First-principles data

Calculations on BiSb2S5 in C2/m with r²SCAN+rVV10 yield a cell volume V (Z = 4) of 830.7 Å³.

Calculations on the calcium zinc platinum fluoride CaZnPt2F12 in P-1 with GGA-PBE yield a unit cell volume of 231.9 Å³, a number of formula units Z of 1 and a volume per atom of 14.49 Å³.

With r²SCAN, we obtain for ordered Hf0.5Zr0.5N in P4/mmm a volume of the conventional unit cell (4 atoms) of 47.08 Å³.

Calculations on the cadmium lead selenide CdPbSe2 in P-4m2 with PET-OMAD-S (machine-learned potential) yield a cell volume V of 132.7 Å³, a number of formula units Z of 1 and a volume per atom of 33.18 Å³.

With GGA-PBEsol, we obtain for Li2BaCdSb2 in C2/m a volume of the conventional unit cell (Z = 2) of 300.5 Å³.

Calculations on CaNiPdSi2 in I-4m2 with LDA yield a unit cell volume (Z = 2) of 156.7 Å³ and a volume per atom of 15.67 Å³.

With r²SCAN, we obtain for Cu4La4O4SSe3 in P4mm a cell volume V of 285.5 Å³ and a number of atoms in the cell of 16.

Calculations on AlB2-type YB2 in P6/mmm with PBE0 yield a cell volume of 36.03 Å³, a number of atoms in the cell of 3 and a volume per atom of 12.01 Å³.